Computed values

Ag4SnBi [No. 216] by WC → unit-cell volume (Z = 4) 492.2 Å³
BaSr2MgO [No. 123] by DFT-LDA → conventional cell volume (Z = 1) 145.4 Å³
Ti2B2H3 [No. 166] by r²SCAN → conventional cell volume (hexagonal axes, 21 atoms) 141.8 Å³
Al3B2As5 [No. 44] by GAM → unit cell volume 389.2 Å³, number of formula units Z 2
Sr2PtCu [P21/m] by r²SCAN → unit cell volume (8 atoms) 216.7 Å³
Ba2CdF6 [P-3m1] by r2SCAN+D4 → unit-cell volume (9 atoms) 141.8 Å³
K2TaCl6 [No. 225] by r²SCAN → cell volume V 961.4 Å³, number of formula units Z 4
zinc-blende Sn0.5Ge0.5 by SCAN → volume of the conventional unit cell (8 atoms) 230.4 Å³, volume per atom 28.81 Å³
Fe3Co4PtNi4 [No. 25] by DFT-LDA → volume of the conventional unit cell (12 atoms) 128.2 Å³, volume per atom 10.68 Å³
LuZnSbO [P4/nmm] by r²SCAN → unit cell volume (Z = 2) 151.4 Å³, volume per atom 18.92 Å³
Zn2SeTe [No. 156] by PET-OMAD-S (machine-learned potential) → conventional cell volume 100.7 Å³, number of formula units Z 1, volume per atom 25.18 Å³
Ba2GeS4 [Pnma] by r2SCAN+rVV10 → cell volume V 751.8 Å³, number of formula units Z 4